AgIn3 [No. 123] by WC → Fermi-surface average of v_F 10.21 10⁵ m/s
AuSbSn [F-43m] by N12 → Fermi-surface average of v_F 6.533 10⁵ m/s
Ti [No. 191], uniaxial ε_[0001] = +1%, ε_⊥ = 0 by HSE12s → Fermi-surface average of v_F 2.123 10⁵ m/s, E_strained − E_unstrained 1.774 meV/atom, uniaxial stress (+ tensile, − compressive) 3.206 GPa
WMoIrAl [Pmmm] by HSE06 (remark: doubtful) → Fermi-surface average of v_F 4.671 10⁵ m/s
La2ZnSn [No. 25] by r²SCAN → Fermi-surface average of v_F 3.061 10⁵ m/s, direction-averaged Drude plasma frequency 2.933 eV, direction-averaged ρλ 24.47 10⁻¹⁶ Ω m²
ZnIr2Ge [No. 225] by LDA (VWN) (remark: doubtful) → Fermi-surface average of v_F 3.502 10⁵ m/s
AuVTe2 [No. 166], at p = 15 GPa by LDA (remark: doubtful) → Fermi-surface average of v_F 2.895 10⁵ m/s
Au2AgZn [P4/mmm] by LDA (remark: doubtful) → Fermi-surface average of v_F 12.09 10⁵ m/s